| Compound | Symmetry | Theory | Result |
|---|---|---|---|
| monoclinic CaSbN | P21/m, no. 11 | PBEsol | unit cell volume (6 atoms) 120.6 Å³ |
| triclinic Bi3AsO4F4 | P1, no. 1 | r²SCAN+D3(BJ) | unit cell volume (12 atoms) 202.3 Å³ |
| tetragonal BaSrHf2O6 | P4/mmm, no. 123 | vdW-DF-cx | unit cell volume (10 atoms) 141.9 Å³ |
| monoclinic Hf3Si3N8 | Pm, no. 6 | PBEsol | unit cell volume (14 atoms) 181.6 Å³ |
| tetragonal ordered ZnS0.2Te0.8 | I-4, no. 82 | Stillinger-Weber (force field) | unit cell volume (20 atoms) 530.1 Å³ |
| monoclinic Nb2V2O5 | C2/m, no. 12 | r²SCAN+U | unit cell volume (72 atoms) 804.2 Å³ |
| trigonal Sn2Ge7Si3 | P3m1, no. 156 | PET-OMat-S (machine-learned potential) | unit cell volume (Z = 1) 298.8 Å³; volume per atom 24.90 Å³ |
| trigonal KRhSe2 | P-3m1, no. 164 | PBEsol | unit cell volume (4 atoms) 90.25 Å³ |
| Ta2NS | Amm2 | PET-OMat-S (machine-learned potential) | unit cell volume 340.5 Å³; number of formula units Z 6; volume per atom 14.19 Å³ |
| triclinic Tl2In2BrCl5 | P1, no. 1 | r²SCAN | unit cell volume 325.2 Å³; number of formula units Z 1 |
| trigonal Pr3Nd2N4 | P-3m1, no. 164 | r²SCAN | unit cell volume 180.0 Å³; number of atoms in the cell 9 |
| orthorhombic Pa3Ru3Ga8 | Immm, no. 71 | r²SCAN | unit cell volume 500.6 Å³; number of atoms in the cell 28 |